At the MACE-MPA-0 (machine-learned potential) level, SrAu2O2 in #141 shows a unit cell volume of 351.0 Å³, a number of atoms in the cell of 20 and a volume per atom of 17.55 Å³. At the PBE level, GaH3 (gallane) in #227 (remark: doubtful) shows a unit cell volume (64 atoms) of 808.2 Å³ and a volume per atom of 12.63 Å³. At the PBEsol level, Mg2PdAl in P4/mmm shows a unit-cell volume (Z = 1) of 66.89 Å³ and a volume per atom of 16.72 Å³. At the r2SCAN+U level, NaNiAsO4 in #148 shows a cell volume (hexagonal axes) of 561.5 Å³ and a number of atoms in the cell of 42. According to r²SCAN, Ti2V5W2Cd5 in #123 has a volume of the conventional unit cell of 236.0 Å³, a number of atoms in the cell of 14 and a volume per atom of 16.86 Å³. At the r2SCAN+U level, NaNi3O6 in C2/m shows a unit cell volume of 229.6 Å³, a number of formula units Z of 2 and a volume per atom of 11.48 Å³. At the MACE-MPA-0 (machine-learned potential) level, rock-salt scandium phosphide shows a unit cell volume of 150.0 Å³, a number of formula units Z of 4 and a volume per atom of 18.74 Å³. According to PBEsol, In3Al2P3As2 in Imm2 has a volume of the conventional unit cell of 485.6 Å³ and a number of formula units Z of 2.